formula  symmetry  method  result
rhombohedral Fr₅AgBi₂  R3̄m, No. 166  r2SCAN+rVV10  mean Bader charge (Fr) 0.63 e; mean Bader charge (Ag) -0.46 e; mean Bader charge (Bi) -1.35 e
triclinic C₁₃H₁₀CrO₅S  P1̄, No. 2  r2SCAN+rVV10  mean Bader charge (Cr) 1.25 e; mean Bader charge (H) 0.08 e; mean Bader charge (C) 0.31 e; mean Bader charge (O) -1.21 e; mean Bader charge (S) 0.07 e
triclinic C₁₂H₁₂AgCuN₃O₇  P1̄, No. 2  r2SCAN+rVV10  mean Bader charge (Ag) 0.74 e; mean Bader charge (Cu) 1.26 e; mean Bader charge (C) 0.45 e; mean Bader charge (O) -0.93 e; mean Bader charge (N) -0.60 e; mean Bader charge (H) 0.08 e
Li4Y3PuSe8  R-3m  r²SCAN  mean Bader charge (Li) 0.91 e; mean Bader charge (Y) 1.96 e; mean Bader charge (Pu) 1.72 e; mean Bader charge (Se) -1.41 e
rhombohedral Y₈C₃NSe₃  R3̄m, No. 166  r²SCAN  mean Bader charge (Y) 1.74 e; mean Bader charge (C) -2.36 e; mean Bader charge (N) -1.99 e; mean Bader charge (Se) -1.50 e
tetragonal Zr₄PdSn  P4/mcc, No. 124  r²SCAN  mean Bader charge (Zr) 0.82 e; mean Bader charge (Pd) -1.81 e; mean Bader charge (Sn) -1.48 e
tetragonal Ca₂Rh₅B₂Bi  P4/mbm, No. 127  r²SCAN  mean Bader charge (Ca) 1.33 e; mean Bader charge (Rh) -0.52 e; mean Bader charge (B) -0.08 e; mean Bader charge (Bi) 0.11 e
orthorhombic SrCu₃Ga  Imma, No. 74  r²SCAN  mean Bader charge (Sr) 1.39 e; mean Bader charge (Cu) -0.37 e; mean Bader charge (Ga) -0.27 e
orthorhombic ZrNb₂Ga  Cmcm, No. 63  r²SCAN  mean Bader charge (Zr) 1.30 e; mean Bader charge (Nb) 0.10 e; mean Bader charge (Ga) -1.50 e
hexagonal VAlB₄  P6/mmm, No. 191  r²SCAN  mean Bader charge (V) 1.31 e; mean Bader charge (Al) 2.37 e; mean Bader charge (B) -0.92 e
Tl2CeU2Se6  C2/m  r2SCAN+rVV10  mean Bader charge (Tl) 0.58 e; mean Bader charge (Ce) 1.79 e; mean Bader charge (U) 1.91 e; mean Bader charge (Se) -1.13 e
tetragonal La₂ZrPt₃Ge₄  P4̄m2, No. 115  r²SCAN  mean Bader charge (La) 1.62 e; mean Bader charge (Zr) 1.50 e; mean Bader charge (Pt) -1.32 e; mean Bader charge (Ge) -0.19 e
triclinic Na₃LiRuO₅  P1̄, No. 2  r²SCAN  mean Bader charge (Na) 0.87 e; mean Bader charge (Li) 0.90 e; mean Bader charge (Ru) 2.22 e; mean Bader charge (O) -1.14 e
triclinic MnNi₄Zn₇  P1̄, No. 2  r²SCAN  mean Bader charge (Mn) 0.46 e; mean Bader charge (Ni) -0.27 e; mean Bader charge (Zn) 0.09 e
monoclinic Pr₂MgPdO₆  P2₁/c, No. 14  r²SCAN  mean Bader charge (Pr) 2.22 e; mean Bader charge (Mg) 1.75 e; mean Bader charge (Pd) 1.46 e; mean Bader charge (O) -1.28 e
monoclinic Ca₄SiI₄  C2/m, No. 12  r2SCAN+rVV10  mean Bader charge (Ca) 1.43 e; mean Bader charge (Si) -2.42 e; mean Bader charge (I) -0.83 e
orthorhombic MgCoO₃  Pnma, No. 62  r2SCAN+U  mean Bader charge (Mg) 1.77 e; mean Bader charge (Co) 1.67 e; mean Bader charge (O) -1.15 e
tetragonal Mn₃Ta₂O₈  I4₁/a, No. 88  r2SCAN+U  mean Bader charge (Mn) 1.55 e; mean Bader charge (Ta) 3.02 e; mean Bader charge (O) -1.34 e
Ti2CrAl  P4/mmm  r²SCAN  mean Bader charge (Ti) 0.95 e; mean Bader charge (Cr) -1.02 e; mean Bader charge (Al) -0.87 e
orthorhombic Ti₅Ir₆In  Cmmm, No. 65  r²SCAN  mean Bader charge (Ti) 1.57 e; mean Bader charge (Ir) -1.41 e; mean Bader charge (In) 0.59 e
CaPd2Pt  R-3m  r²SCAN  mean Bader charge (Ca) 1.42 e; mean Bader charge (Pd) -0.38 e; mean Bader charge (Pt) -0.66 e
La2Pd6AlB  R-3m  r²SCAN  mean Bader charge (La) 1.61 e; mean Bader charge (Pd) -0.81 e; mean Bader charge (Al) 1.52 e; mean Bader charge (B) 0.11 e
orthorhombic Rb₅CeO₄  Cmmm, No. 65  r2SCAN+rVV10  mean Bader charge (Rb) 0.69 e; mean Bader charge (Ce) 2.26 e; mean Bader charge (O) -1.35 e
monoclinic Rb₄As₂S₅  Cm, No. 8  r2SCAN+rVV10  mean Bader charge (Rb) 0.82 e; mean Bader charge (As) 0.76 e; mean Bader charge (S) -0.96 e
C12H11NO4  P-1  r2SCAN+rVV10  mean Bader charge (C) 0.42 e; mean Bader charge (H) 0.08 e; mean Bader charge (O) -1.14 e; mean Bader charge (N) -1.33 e
monoclinic Cs₂Ac₂HfSe₆  C2/m, No. 12  r2SCAN+rVV10  mean Bader charge (Cs) 0.80 e; mean Bader charge (Ac) 1.99 e; mean Bader charge (Hf) 2.15 e; mean Bader charge (Se) -1.29 e
orthorhombic CrRu₃P₂  Pmc2₁, No. 26  r²SCAN  mean Bader charge (Cr) 1.03 e; mean Bader charge (Ru) -0.07 e; mean Bader charge (P) -0.41 e
La5NiTe2  Pbam  r2SCAN+rVV10  mean Bader charge (La) 0.97 e; mean Bader charge (Ni) -1.79 e; mean Bader charge (Te) -1.52 e
Ca2CoScO6  P21/c  r2SCAN+U  mean Bader charge (Ca) 1.60 e; mean Bader charge (Co) 1.83 e; mean Bader charge (Sc) 2.05 e; mean Bader charge (O) -1.18 e
trigonal RhPd₂Sb₆  P3̄1m, No. 162  r²SCAN  mean Bader charge (Rh) -0.53 e; mean Bader charge (Pd) -0.58 e; mean Bader charge (Sb) 0.28 e
Na2NiRhO4  P2/m  r2SCAN+U  mean Bader charge (Na) 0.87 e; mean Bader charge (Ni) 1.31 e; mean Bader charge (Rh) 1.50 e; mean Bader charge (O) -1.13 e
orthorhombic SrMgAl₂Sn  Imm2, No. 44  r²SCAN  mean Bader charge (Sr) 1.37 e; mean Bader charge (Mg) 1.45 e; mean Bader charge (Al) -0.37 e; mean Bader charge (Sn) -2.09 e